First-principles data

YMn2PbSi (I4mm), on the lattice of YMn2GeSi / GGA-PBEsol / nearest-neighbor distance averaged over all atoms: 2.433 angstrom / Pb-site bond length averaged over the 5 nearest neighbours: 2.508 angstrom
URuGa$_{5}$ (P4/mmm, no. 123), +2.4% shear strain between [110] and [001] / GGA-PBEsol (remark: not the ground state) / nearest-neighbor distance averaged over all atoms: 2.620 angstrom / min. U–1NN distance: 2.909 angstrom / longest U bond length in the first coordination shell: 3.334 angstrom
UMoC2 (Pnma), (001) surface, 16.5 Å film / r²SCAN / nearest-neighbor distance averaged over all atoms: 2.158 angstrom / distance between the top and bottom atomic planes of the slab: 15.82 angstrom / shortest interatomic contact: 1.972 angstrom
YScCTe (P-3m1, no. 164), on the lattice of YScCSe / GGA-PBEsol / nearest-neighbor distance averaged over all atoms: 2.492 angstrom / Te-site bond length averaged over the 6 nearest neighbours: 2.874 angstrom